Ni₂Pt₃ in P1̄, #2
functional: DFT (r2SCAN)
cell volume V (Z = 2): 137.0 Å³

RuSiO₆ in P4̄2₁m, #113
functional: r²SCAN+rVV10
conventional cell volume (16 atoms): 199.7 Å³

MgHfCuZn in F4̄3m, #216
functional: DFT (r2SCAN)
unit-cell volume: 260.2 Å³
number of atoms in the cell: 16
volume per atom: 16.26 Å³

Al4Se4TeS in Pmm2
functional: DFT (r2SCAN)
unit cell volume: 560.9 Å³
number of formula units Z: 2

Tl₂VClF₅ in I4mm, #107
functional: DFT (PBEsol)
unit-cell volume (18 atoms): 333.8 Å³

Hf₂MnPd in P4/mmm, #123
functional: DFT (r2SCAN)
volume of the unit cell: 67.00 Å³
number of formula units Z: 1

Sn₃P₄ in P6₃/m, #176
functional: DFT (PBEsol)
unit cell volume (14 atoms): 402.7 Å³

MgFeO₂ in C2/m, #12
functional: r²SCAN+U
unit cell volume (16 atoms): 157.4 Å³

Zr₄Fe₂Pt₂SbAs₃ in C2, #5
functional: DFT (PBEsol)
cell volume (24 atoms): 437.9 Å³

ScCrF₅ in C2/c, #15
functional: r²SCAN+U+rVV10
unit-cell volume: 406.8 Å³
number of formula units Z: 4

BaCd₂BiSb in Pnma, #62
functional: rev-vdW-DF2
volume of the conventional unit cell (Z = 4): 649.0 Å³

Bi₅As₃Se₁₂ in Pm, #6
functional: DFT (r2SCAN)
remark: doubtful: it relaxed to a cell whose proportions differ from the given one's by over 8%
volume of the conventional unit cell: 576.9 Å³
number of formula units Z: 1